According to HSE06 defect energies in mass-action equilibrium, calcium-doped CuScO2 with a dopant concentration of 10^19.4 cm⁻³, annealed at 400 °C after growth at 1100 °C, an anion share of 0.5, a copper share of 1 and a hydrogen partial pressure of 10^−1 bar (remark: hydrogen from H2 or its compound with the anion, whichever gives it the lower chemical potential) has a dopant supersaturation of -0.246 eV. According to HSE (33% exact exchange) defect and phase energies with PBEsol corrections in mass action, 400 °C-annealed GaAs with a GaSb content of 8% and zinc doping of 10^19.35 cm⁻³ (growth conditions: 500 °C, anion share 0.6, 10^−1 bar hydrogen) has a dopant supersaturation of -0.0243 eV. According to VASP (PBEsol with hybrid band edges), Ge, doped with 10^17.7 cm⁻³ Tl, grown at 400 °C has a dopant supersaturation of 0.635 eV. At the HSE06 defect energies in mass action level, 4H-SiC, doped with 10^19.3 cm⁻³ Mg, grown at 1950 °C with anion share 1 and 10^−1 bar of hydrogen (remark: hydrogen from H2 or its compound with the anion, whichever gives it the lower chemical potential) shows a dopant supersaturation of 1.73 eV. At the VASP (PBEsol) level, cadmium-doped CuGaSe2 with a dopant concentration of 10^17.9 cm⁻³, annealed at 400 °C after growth at 900 °C, an anion share of 1, a copper share of 1 and a hydrogen partial pressure of 10^−2 bar shows a dopant supersaturation of -0.890 eV.